Computed values

Calculations on electrons in the conduction band of monoclinic Ca₂NPZn (P2₁/m) with HSE06 with spin–orbit coupling yield a Seebeck coefficient at 900 K (doping 1e+18 per cm³) of -750 μV/K, a Seebeck coefficient at 900 K (doping 1e+19 per cm³) of -552 μV/K, a Seebeck coefficient at 900 K (doping 1e+20 per cm³) of -355 μV/K and a Seebeck coefficient at 900 K (doping 1e+21 per cm³) of -165 μV/K. Calculations on electrons in the conduction band of tetragonal Ba₃Ga₂O₆ (I4/mmm) with HSE06 with spin–orbit coupling yield a highest power factor over relaxation time (300 K) of 3.5 ×10¹⁰ W/(m K² s), a highest power factor over relaxation time (600 K) of 9.0 ×10¹⁰ W/(m K² s) and a highest power factor over relaxation time (900 K) of 14 ×10¹⁰ W/(m K² s). With r²SCAN with HSE06 band edges, we obtain for Mn on Ca's site in beta-Ca2SiO4 (P21/c) (site 4e at 0.02 0.0 0.3) (remark: further charges may be stable) a transition level below conduction band (+2/+1) of 5.96 eV, a transition level above valence band (+1/0) of 2.03 eV, a transition level below conduction band (+1/0) of 4.61 eV, a transition level above valence band (0/-3) of 6.29 eV and a transition level below conduction band (0/-3) of 0.35 eV. With DFT-HSE06, we obtain for monoclinic BaLaNiO₆Sb (Cm) (in the BaLaNiBiO₆ lattice) a calculated band gap of 3.6 eV.